Computed values

[r2SCAN, against HSE06's band edges] ordered W₀.₅Mo₀.₅O₃ (Amm2), Sn at the Mo position (Sn_Mo): donor level below the CBM = 1.38 eV, acceptor charge transition level referenced to the VBM = 1.35 eV, trap depth of the deepest defect level, relative to the nearest band edge = 1.35 eV
[r2SCAN] Ti₃Ni₂Al (Pmc2₁): average QTAIM charge of Ti = 1.16 e, average QTAIM charge of Ni = -2.06 e, average QTAIM charge of Al = 0.64 e
[HSE06+BSE] Na₃AgCl₃Br (Pm3̄m): binding energy Eb of the lowest-energy direct exciton = 1.266 eV, lowest dipole-allowed exciton energy = 4.409 eV, index of refraction at 589 nm (excitons included) = 1.855
[r2SCAN] Pd₁₂Te (P1̄): net spin magnetisation including spin-orbit coupling = 2.23 μB per formula unit
[r2SCAN+U+rVV10] Tl2SrCrCl6 (P-1): electron effective mass along [11̄0] = 2.1 mₑ, electron m* at 2° relative to [110] = 2.4 mₑ
[r2SCAN] Y₄AuAl₃ (P4/mmm): enthalpy of formation = -0.5 eV per atom
[DD-RSH-CAM] defect chalcopyrite ZnGa₂S₄ (I4̄), S vacancy defect (Vac_S) (remark: further charges may be stable): trap level Et − Ev (2+/0) = 1.67 eV, trap depth Ec − Et (2+/0) = 2.49 eV, trap level Et − Ev (0/2-) = 3.38 eV, trap depth Ec − Et (0/2-) = 0.77 eV
[r2SCAN] MnCoRuSb (F4̄3m): density of states at the Fermi level = 0.32 per eV per atom
[HSE06] EuPd2Pt2Ag (Imm2): magnetic moment = 1.1 μ_B/atom
[PBEsol + spin-orbit coupling] CuAgAu₂ (P4/mmm): Drude plasma energy = 7.7 eV, Fermi velocity vF (rms) = 1.09 ×10⁶ m/s, logarithmic moment ωln of the Eliashberg function = 10 meV, Allen–Dynes root-mean-square phonon frequency ω2 = 13 meV, Eliashberg function moment 2∫ω α²F(ω) dω = 28 meV², phonon energy at which the cumulative electron-phonon coupling λ(ω) reaches half its total = 10 meV
[r2SCAN+D4] FeV₂O₄ (Fd3̄m): bulk modulus = 206 GPa
[r2SCAN] CrO(SeO₄) (P1̄): energy above the hull (EAH) = 55 meV atom⁻¹, cohesive energy (E_coh) = 4.10 eV per atom, ρ = 4.13 g/cm^3